Within r2SCAN, Ba2Zn3Sn4Ge in P-4m2 is found to have a Ba 5d contribution to N(E_F) in states per eV per Ba atom of 0.20, a Zn 3d contribution to N(E_F) in states per eV per Zn atom of 0.008, a Sn 5s contribution to N(E_F) in states per eV per Sn atom of 0.050, a Sn 5p contribution to N(E_F) in states per eV per Sn atom of 0.33, a Ge 4s contribution to N(E_F) in states per eV per Ge atom of 0.077 and a Ge 4p contribution to N(E_F) in states per eV per Ge atom of 0.27. Within r2SCAN, La2Ir3AuGa4 in P-4m2 is found to have a La 5d contribution to N(E_F) in states per eV per La atom of 0.81, a La 4f contribution to N(E_F) in states per eV per La atom of 0.12, an Ir 5d contribution to N(E_F) in states per eV per Ir atom of 0.65, an Au 5d contribution to N(E_F) in states per eV per Au atom of 0.18, a Ga 4s contribution to N(E_F) in states per eV per Ga atom of 0.068 and a Ga 4p contribution to N(E_F) in states per eV per Ga atom of 0.52. Within r2SCAN, ZrAl8C7 in R-3m is found to have a Zr 4d contribution to N(E_F) in states per eV per Zr atom of 0.098, an Al 3p contribution to N(E_F) in states per eV per Al atom of 0.005 and a C 2p contribution to N(E_F) in states per eV per C atom of 0.11. Within r2SCAN, FeNiSb6 in C2/m is found to have a Fe 3d contribution to N(E_F) in states per eV per Fe atom of 0.007, a Ni 3d contribution to N(E_F) in states per eV per Ni atom of 0.005, a Sb 5s contribution to N(E_F) in states per eV per Sb atom of 0.00 and a Sb 5p contribution to N(E_F) in states per eV per Sb atom of 0.002. Within r2SCAN, Sr2Cu4AuSb3 in P-4m2 is found to have a Sr 4d contribution to N(E_F) in states per eV per Sr atom of 0.21, a Cu 3d contribution to N(E_F) in states per eV per Cu atom of 0.11, an Au 5d contribution to N(E_F) in states per eV per Au atom of 0.067, a Sb 5s contribution to N(E_F) in states per eV per Sb atom of 0.019 and a Sb 5p contribution to N(E_F) in states per eV per Sb atom of 0.41. pyrite-type Ir3Te8 in R-3 was studied in r2SCAN+rVV10, where its Ir 5d contribution to N(E_F) in states per eV per Ir atom equals 0.40, its Te 5s contribution to N(E_F) in states per eV per Te atom equals 0.030 and its Te 5p contribution to N(E_F) in states per eV per Te atom equals 0.22. Within r2SCAN, Y2Cu4GeSi3 in P-4m2 is found to have an Y 4d contribution to N(E_F) in states per eV per Y atom of 0.48, a Cu 3d contribution to N(E_F) in states per eV per Cu atom of 0.12, a Ge 4s contribution to N(E_F) in states per eV per Ge atom of 0.088, a Ge 4p contribution to N(E_F) in states per eV per Ge atom of 0.26 and a Si 3p contribution to N(E_F) in states per eV per Si atom of 0.36. Hf3Zr in Imm2 was studied in r2SCAN, where its Hf 5d contribution to N(E_F) in states per eV per Hf atom equals 0.55 and its Zr 4d contribution to N(E_F) in states per eV per Zr atom equals 0.63. Sc3AlO in Cmmm was studied in r2SCAN, where its Sc 3d contribution to N(E_F) in states per eV per Sc atom equals 0.71, its Al 3p contribution to N(E_F) in states per eV per Al atom equals 0.090 and its O 2p contribution to N(E_F) in states per eV per O atom equals 0.029. Within r2SCAN, HfTaNiSi2 in C2/m is found to have a Hf 5d contribution to N(E_F) in states per eV per Hf atom of 0.68, a Ta 5d contribution to N(E_F) in states per eV per Ta atom of 0.73, a Ni 3d contribution to N(E_F) in states per eV per Ni atom of 0.42 and a Si 3p contribution to N(E_F) in states per eV per Si atom of 0.11. Within r2SCAN, LaCoGeSi2 in I4mm is found to have a La 5d contribution to N(E_F) in states per eV per La atom of 0.23, a La 4f contribution to N(E_F) in states per eV per La atom of 0.12, a Co 3d contribution to N(E_F) in states per eV per Co atom of 0.52, a Ge 4s contribution to N(E_F) in states per eV per Ge atom of 0.013, a Ge 4p contribution to N(E_F) in states per eV per Ge atom of 0.35 and a Si 3p contribution to N(E_F) in states per eV per Si atom of 0.16. Within r2SCAN, LaYAu4 in C2/m is found to have a La 5d contribution to N(E_F) in states per eV per La atom of 0.67, a La 4f contribution to N(E_F) in states per eV per La atom of 0.11, an Y 4d contribution to N(E_F) in states per eV per Y atom of 0.67 and an Au 5d contribution to N(E_F) in states per eV per Au atom of 0.043. Within r2SCAN, CaMg5In6 in Immm is found to have a Ca 3d contribution to N(E_F) in states per eV per Ca atom of 0.51, an In 5s contribution to N(E_F) in states per eV per In atom of 0.086 and an In 5p contribution to N(E_F) in states per eV per In atom of 0.46. CeMg3 in Fm-3m was studied in r2SCAN, where its Ce 5d contribution to N(E_F) in states per eV per Ce atom equals 0.90 and its Ce 4f contribution to N(E_F) in states per eV per Ce atom equals 0.68. Within r2SCAN, Mg13Al14 in Im-3m is found to have an Al 3p contribution to N(E_F) in states per eV per Al atom of 0.35. AmS2 in P21/c was studied in r2SCAN, where its Am 6d contribution to N(E_F) in states per eV per Am atom equals 0.10, its Am 5f contribution to N(E_F) in states per eV per Am atom equals 1.87 and its S 3p contribution to N(E_F) in states per eV per S atom equals 0.31. Within r2SCAN, YCo3Cu2 in P6/mmm is found to have an Y 4d contribution to N(E_F) in states per eV per Y atom of 0.37, a Co 3d contribution to N(E_F) in states per eV per Co atom of 0.46 and a Cu 3d contribution to N(E_F) in states per eV per Cu atom of 0.071. Th2Au3Zn in Imm2 was studied in r2SCAN, where its Th 6d contribution to N(E_F) in states per eV per Th atom equals 0.91, its Th 5f contribution to N(E_F) in states per eV per Th atom equals 0.30, its Au 5d contribution to N(E_F) in states per eV per Au atom equals 0.071 and its Zn 3d contribution to N(E_F) in states per eV per Zn atom equals 0.009. Cu7Ag3 in P4/mmm was studied in r2SCAN, where its Cu 3d contribution to N(E_F) in states per eV per Cu atom equals 0.096 and its Ag 4d contribution to N(E_F) in states per eV per Ag atom equals 0.043. Within r2SCAN, Sc2Pd3Ag4 in C2/m is found to have a Sc 3d contribution to N(E_F) in states per eV per Sc atom of 0.87, a Pd 4d contribution to N(E_F) in states per eV per Pd atom of 0.17 and an Ag 4d contribution to N(E_F) in states per eV per Ag atom of 0.049. Within r2SCAN, Ce2PaO6 in P-3m1 is found to have a Ce 5d contribution to N(E_F) in states per eV per Ce atom of 0.021, a Ce 4f contribution to N(E_F) in states per eV per Ce atom of 2.63, a Pa 6d contribution to N(E_F) in states per eV per Pa atom of 0.016, a Pa 5f contribution to N(E_F) in states per eV per Pa atom of 0.054 and an O 2p contribution to N(E_F) in states per eV per O atom of 0.014. SrCa3Ni in Pm-3m was studied in r2SCAN, where its Sr 4d contribution to N(E_F) in states per eV per Sr atom equals 0.57, its Ca 3d contribution to N(E_F) in states per eV per Ca atom equals 0.31 and its Ni 3d contribution to N(E_F) in states per eV per Ni atom equals 0.19. Within r2SCAN, Ni3PdPt in C2/m is found to have a Ni 3d contribution to N(E_F) in states per eV per Ni atom of 1.01, a Pd 4d contribution to N(E_F) in states per eV per Pd atom of 0.55 and a Pt 5d contribution to N(E_F) in states per eV per Pt atom of 0.53.